PBEsol gives tetragonal Eu1 Se4 V1 (I41/amd) a unit-cell volume (24 atoms) of 673.1 Å³ and a volume per atom of 28.04 Å³.
r2SCAN predicts that ThC (C2/m) has a unit-cell volume of 320.0 Å³ and a number of formula units Z of 8.